Simulation summary

| compound | symmetry | case | functional | remark | formation energy E_f of the defect with charge 0 for a Fermi level at the top of the valence band [eV] | formation energy E_f of the defect with charge -1 for a Fermi level at the top of the valence band [eV] |
|---|---|---|---|---|---|---|
| Cu1 F1 S1 Sr1 | P4/nmm | F(i) defect, in the growth limit that most favours this defect | r2SCAN with HSE06 band edges | further charges may be stable | 2.17 | 2.74 |